Crystal; Space group; Method; Result
AlC5Co2Ti5; P4/mmm; DFT-PBEsol; "volume of the conventional unit cell 134.4 Å³; number of atoms in the cell 13"
As2B5NP2; R3m; DFT-PBE; unit-cell volume (hexagonal axes, Z = 3) 346.0 Å³
molybdenum; -; DFT-PBEsol; unit-cell volume (2 atoms) 30.73 Å³
HfS7Sn3Te; P3m1; r2SCAN+rVV10; "cell volume V 287.5 Å³; number of atoms in the cell 12"